Calculations on Sc3AsTe3 [P2_1/m] with r2SCAN + SOC (remark: The undoped crystal's own electrons and holes change the coefficient by 10 μV/K or more up to 10²⁰ per cm³ at 300 K, up to 10²¹ at 600 K and up to 10²¹ at 900 K, and the second set's often at heavier doping and lower temperature too. Those values, of which some even have their sign reversed, hang on the overlap, and on giving electrons and holes the same relaxation time. r2SCAN can close a real gap) yield an undoped electrical conductivity over relaxation time along the best-conducting direction at 300 K of 47 ×10¹⁸ per Ω m s, an undoped electrical conductivity over relaxation time along the best-conducting direction at 600 K of 54 ×10¹⁸ per Ω m s, an undoped electrical conductivity over relaxation time along the best-conducting direction at 900 K of 62 ×10¹⁸ per Ω m s, an undoped σ/τ along the second-best conducting axis at 300 K of 36 ×10¹⁸ per Ω m s, an undoped σ/τ along the second-best conducting axis at 600 K of 40 ×10¹⁸ per Ω m s and an undoped σ/τ along the second-best conducting axis at 900 K of 43 ×10¹⁸ per Ω m s.
Calculations on Cu3AsSeS3 [Cm] with r2SCAN + SOC (remark: The undoped crystal's own electrons and holes change the coefficient by 10 μV/K or more up to 10²⁰ per cm³ at 300 K, up to 10²¹ at 600 K and up to 10²¹ at 900 K, and the second set's often at heavier doping and lower temperature too. Those values hang on the overlap, and on giving electrons and holes the same relaxation time. r2SCAN can close a real gap. HSE06 gives these bands a gap of 0.39 eV) yield an undoped electrical conductivity over relaxation time along the best-conducting direction at 300 K of 14 ×10¹⁸ per Ω m s, an undoped electrical conductivity over relaxation time along the best-conducting direction at 600 K of 19 ×10¹⁸ per Ω m s, an undoped electrical conductivity over relaxation time along the best-conducting direction at 900 K of 27 ×10¹⁸ per Ω m s, an undoped σ/τ along the second-best conducting axis at 300 K of 13 ×10¹⁸ per Ω m s, an undoped σ/τ along the second-best conducting axis at 600 K of 19 ×10¹⁸ per Ω m s and an undoped σ/τ along the second-best conducting axis at 900 K of 26 ×10¹⁸ per Ω m s.